1. Ba5O4 (space group I4/mmm): optB86b-vdW volume of the unit cell 426.1 Å³, number of atoms in the cell 18
2. KCuU2V2O12 (space group P21/c, monoclinic): DFT (r2SCAN) cell volume (Z = 2) 654.8 Å³
3. CeThO4 (space group R-3m): r2SCAN+rVV10 volume of the conventional unit cell (hexagonal axes, 54 atoms) 749.5 Å³, volume per atom 13.88 Å³
4. Ca2TeSe (space group P4/mmm, tetragonal): DFT (PBE) unit cell volume 118.8 Å³, number of formula units Z 1
5. Rb2ZrClI4Br (space group I4mm): DFT (PBEsol) conventional cell volume (Z = 2) 689.4 Å³
6. VCr2Cu (space group P4mm): DFT (r2SCAN) unit-cell volume 102.4 Å³, number of formula units Z 2
7. BaAuBi (space group P63/mmc): hybrid DFT (HSE06) conventional cell volume (Z = 2) 198.4 Å³, volume per atom 33.07 Å³
8. LiTeF6 (space group Fm-3m, cubic): r2SCAN+D3(BJ) cell volume V (32 atoms) 494.3 Å³
9. BaNi3Si2 (space group C2/m): DFT (r2SCAN) volume of the conventional unit cell 417.6 Å³, number of atoms in the cell 24
10. Be2Cd2HgTe5 (space group R3m, rhombohedral): DFT (PBEsol) volume of the conventional unit cell (hexagonal axes) 876.8 Å³, number of formula units Z 3
11. Hf3V3Ag4 (space group Amm2, orthorhombic): MACE-MPA-0 (machine-learned potential) cell volume (20 atoms) 354.9 Å³
12. SrCdF4 (space group I41/a, tetragonal): HISS unit-cell volume 356.0 Å³, number of atoms in the cell 24